Computed values

| crystal | space group | system | functional | remark | result |
|---|---|---|---|---|---|
| Sn$_{2}$CaSrTe$_{4}$ | #10 | at 300 kelvin | r2SCAN+rVV10 | - | lattice thermal conductivity κ$_{L}$ in the a direction 1.5 W/m-K; phonon thermal conductivity along b 1.5 W/m-K; lattice thermal conductivity along [001] 1.4 W/m-K |
| Au$_{7}$Pd$_{5}$Ba | #5 | - | optB88-vdW | - | electronic DOS in a window of about ±0.4 eV centered on the Fermi energy 0.502 states/eV per atom |
| SnInSbSe | #160 | n-type conduction | r2SCAN + spin-orbit coupling | The undoped crystal's own electrons and holes change the coefficient by 10 μV/K or more up to 10²⁰ per cm³ at 300 K, up to 10²⁰ at 600 K and up to 10²⁰ at 900 K, and the second set's often at heavier doping and lower temperature too. Those values, of which some even have their sign reversed, hang on the overlap, and on giving electrons and holes the same relaxation time. r2SCAN can close a real gap. HSE06 gives these bands no gap | thermopower at 300 K for a doping level of 1e+18 cm⁻³ 23 μV K⁻¹; thermopower at 300 K for a doping level of 1e+19 cm⁻³ 22 μV K⁻¹; thermopower at 300 K for a doping level of 1e+20 cm⁻³ -8 μV K⁻¹ |
| Pt$_{7}$ScCa$_{2}$Si$_{3}$ | #119 | - | DFT (r2SCAN) | - | DOS at E$_{F}$ with SOC 0.24 per eV per atom; E$_{coh}$ (SOC) 5.56 eV/atom |